{"formula": "In2 Pt1 Se5", "sg": "I4₁", "xc": "r2SCAN+rVV10", "mass density [g/cm^3]": 6.63, "formation energy ΔEcp relative to the most competing phases [meV atom⁻¹]": 28, "cohesive energy (E_coh) [eV/atom]": 3.67}
{"formula": "double perovskite Ca₂ScNbO₆", "xc": "DFT-r2SCAN", "vibrational free energy F_vib at T = 50 K [meV atom⁻¹]": 63, "vibrational free energy F_vib at T = 100 K [meV atom⁻¹]": 62, "vibrational free energy F_vib at T = 200 K [meV atom⁻¹]": 54, "vibrational free energy F_vib at T = 298 K [meV atom⁻¹]": 38, "vibrational free energy F_vib at T = 600 K [meV atom⁻¹]": -48, "vibrational free energy F_vib at T = 1000 K [meV atom⁻¹]": -218}
{"formula": "Br6 Cd1 Cs2 Mn1", "sg": "P6̄m2", "case": "2 + 2 superlattice", "xc": "LDA+U", "remark": "not the ground state", "isotropic shear modulus μ (Hill approximation) [GPa]": 5.53, "Young's modulus (Voigt–Reuss–Hill average) [GPa]": 15.24, "highest spin magnetic moment among all atomic sites [Bohr magnetons]": 4.602, "Poisson's ratio (Hill)": 0.377}
{"formula": "Ge1 Te4 Th4", "sg": "C2/m", "xc": "r2SCAN+rVV10", "EFG Vzz (Ge) [×10²¹ V/m²]": 1.37, "Ge quadrupolar asymmetry parameter ηQ": 0.23, "absolute value of eQV_zz/h at the germanium nucleus [MHz]": 6.47, "Ge NQR frequency ν_NQR (highest line) [MHz]": 1.07}
{"formula": "Hf1 Pt2 Sr1", "sg": "P4/mmm", "xc": "DFT-r2SCAN", "Hf 5d electron count per atom (filled states)": 3.0, "centre of gravity of the occupied Hf 5d states with respect to the Fermi energy [eV]": -3.42, "Pt 5d electron count per atom (filled states)": 9.1, "centre of gravity of the occupied Pt 5d states with respect to the Fermi energy [eV]": -3.51}
{"formula": "Sn1 Ta1 Te2", "sg": "P6₃/mmc", "xc": "r2SCAN+rVV10", "ε2^inter(3 eV)": 11, "ε2^inter(5 eV)": 10}
{"formula": "ordered Cd₀.₁₂₅Zn₀.₈₇₅O", "sg": "Cm", "case": "Vac_O", "xc": "r2SCAN, against HSE06's band edges", "donor CTL below the CB minimum [eV]": 1.07, "deepest defect level measured from the nearest band edge [eV]": 1.07}
{"formula": "Co1 Ge2 Zr2", "sg": "C2/m", "xc": "DFT-r2SCAN", "EFG Vzz (Co) [×10²¹ V/m²]": 4.71, "Co quadrupolar asymmetry parameter ηQ": 0.52, "absolute value of eQV_zz/h at the cobalt nucleus [MHz]": 47.8, "Co NQR frequency ν_NQR (highest line) [MHz]": 9.96}
{"formula": "Ga3 Ti5 V1", "sg": "P6₃/mcm", "xc": "DFT-r2SCAN", "average V spin magnetic moment within the atomic sphere [Bohr magnetons]": 1.84}
{"formula": "Ag1 Mg2 Y3", "sg": "P4/mmm", "xc": "DFT-r2SCAN", "shear modulus of elasticity [GPa]": 26.0, "tensile modulus [GPa]": 66.5, "Poisson's coefficient ν": 0.28, "mass density [g/cm^3]": 4.45, "bulk modulus B [GPa]": 50.2, "universal anisotropy factor AU": 1.2}
{"formula": "Cu1 V2 Zn1", "sg": "Pmma", "xc": "DFT-r2SCAN", "absolute value of eQV_zz/h at the zinc nucleus [MHz]": 7.91, "Zn NQR frequency ν_NQR (highest line) [MHz]": 2.13}
{"formula": "As1 Ba1 Ca1 Mg1 Sb1(0 1 0) slab", "sg": "Cmc2₁", "case": "terminated by Ba over Sb", "xc": "r2SCAN+rVV10", "γ_surf [J m-2]": 0.7}
{"formula": "Sc8 Se1 Si3 Te4", "sg": "R3̄m", "xc": "DFT-r2SCAN", "volume-normalized absorption cross section of a small nanosphere in water (400–700 nm) [μm²/μm³]": 15, "volume-normalized absorption cross section of a small nanosphere in water (700–1350 nm) [μm²/μm³]": 5.3}
{"formula": "Ga1 La6 Si2", "sg": "Immm", "xc": "DFT-r2SCAN", "shear modulus of elasticity [GPa]": 22.6, "tensile modulus [GPa]": 57.5, "Poisson's coefficient ν": 0.27, "mass density [g/cm^3]": 5.84, "bulk modulus B [GPa]": 42.1, "universal anisotropy factor AU": 0.12}
{"formula": "Ag1 Se2 Tb1", "sg": "I4₁md", "xc": "DFT-HSE06", "remark": "4f levels left out", "theoretical minimum direct band gap [eV]": 2.50}
{"formula": "alpha-quartz SiO₂", "case": "B_Si-Fᵢ pair", "xc": "DFT-HSE06", "remark": "B_Si–F_i(0) can rearrange into a lower defect; B_Si–F_i can rearrange into a lower defect", "total magnetization for charge state q = 0 [Bohr magnetons]": 0}
{"formula": "Ba2 Hf1 O4", "sg": "I4/mmm", "xc": "DFT-r2SCAN", "Ba 5p electron count per atom (filled states)": 5.9, "band center ε_5p − E_VBM of occupied Ba states [eV]": -10.75, "Hf 5d electron count per atom (filled states)": 1.8, "band center ε_5d − E_VBM of occupied Hf states [eV]": -2.69, "O 2p electron count per atom (filled states)": 5.2, "band center ε_2p − E_VBM of occupied O states [eV]": -1.51}
{"formula": "As1 Be1 P1 Si1", "sg": "I2₁2₁2₁", "case": "C_P, in the growth that favours it most", "xc": "r2SCAN with HSE06 band edges", "energy of formation for net charge 0 with the electron chemical potential at the VBM [eV]": 2.42, "energy of formation for net charge -1 with the electron chemical potential at the VBM [eV]": 2.48}
{"formula": "Fr4Ag3F10", "sg": "I4/mmm", "xc": "DFT-r2SCAN", "average Bader volume per Fr atom [Å^3]": 36.1, "average Bader volume per Ag atom [Å^3]": 14.6, "average Bader volume per F atom [Å^3]": 14.2}
{"formula": "fayalite (Fe₂SiO₄)", "xc": "r2SCANh", "elastic modulus C33 [GPa]": 277, "elastic modulus C44 [GPa]": 47.7, "elastic modulus C66 [GPa]": 25.3}
{"formula": "C₁₂H₁₃CuN₃O₈", "sg": "P1̄", "xc": "r2SCAN+rVV10 shifted to the HSE06 gap", "long-wavelength refractive index": 1.73, "ε∞": 2.98, "refractive index at 589 nm": 1.76, "long-wavelength Δn": 0.368, "birefringence (λ = 589 nm)": 0.409, "Abbe value": 27}
{"formula": "O7 Sn2 Ta2", "sg": "Fd3̄m", "xc": "DFT-r2SCAN", "formation enthalpy [eV/atom]": -2.4}
{"formula": "ordered ZnTe₀.₅S₀.₅", "sg": "P4̄m2", "xc": "DFT-r2SCAN", "Zn 3d electron count per atom (filled states)": 10, "band center ε_3d − E_VBM of occupied Zn states [eV]": -6.84, "Te 5s electron count per atom (filled states)": 1.9, "band center ε_5s − E_VBM of occupied Te states [eV]": -11.08, "Te 5p electron count per atom (filled states)": 5.1, "band center ε_5p − E_VBM of occupied Te states [eV]": -2.29}
{"formula": "Sc4PdIn3", "sg": "P4/mmm", "case": "(110) surface, 11.6 Å film", "xc": "DFT-HSE06", "density of states within about 0.2 eV of the Fermi energy [states/eV per atom]": 0.492}
{"formula": "Ni3CuSn2", "sg": "P6/mmm", "xc": "DFT (LDA)", "remark": "doubtful: it includes the strain energy of another functional's geometry", "formation enthalpy [eV/atom]": 0.0}
{"formula": "Mg1 Mn1 O4 Sn1", "sg": "Imma", "xc": "r2SCAN+U", "effective hole mass parallel to a [m_e]": 1.6, "hole eff. mass (b direction) [m_e]": 2.4}
{"formula": "Hf5 Si3", "sg": "P6₃/mcm", "case": "Gd_Hf (8-fold site), 1 in 20", "xc": "DFT-PBEsol", "cell parameter a [Å]": 7.846, "cell parameter along the c axis [Å]": 5.470, "average distance from the dopant site to its 8 nearest neighbors [Å]": 2.816, "relative change in volume per atom [%]": 1.275}
{"formula": "ZnTe(001)/Hf interface", "xc": "DFT-r2SCAN", "interface energy [J m-2]": 0.162}
{"formula": "Ag1 La3 O6", "sg": "P2/m", "case": "Vac_Ag", "xc": "DFT-HSE06", "(+2/+3) charge transition level above the VBM [eV]": 1.20, "(+2/+3) charge transition level below the CBM [eV]": 1.27, "(-1/0) charge transition level above the VBM [eV]": 1.51, "(-1/0) charge transition level below the CBM [eV]": 0.96, "(-3/-1) charge transition level above the VBM [eV]": 1.82, "(-3/-1) charge transition level below the CBM [eV]": 0.65}
{"formula": "Al4 Ba1 Ca1 O8", "sg": "Pm", "case": "-0.75% biaxial strain in the (100) plane", "xc": "DFT-r2SCAN", "mean atomic volume [Å³ per atom]": 11}
{"formula": "Ir1 Mo1 Si3 Ti1", "sg": "Amm2", "xc": "OFR2", "density of states within about 0.2 eV of the Fermi energy [states/eV per atom]": 0.569}
{"formula": "Cd1 Cl1 Sb1 Se2", "sg": "C2/m", "xc": "r2SCAN+rVV10 shifted to the HSE06 gap", "refractive index (589 nm, 33° from c)": 2.86, "n (λ = 589 nm, E at 30° to a)": 3.64, "index of refraction for b-polarized light (589 nm)": 3.79}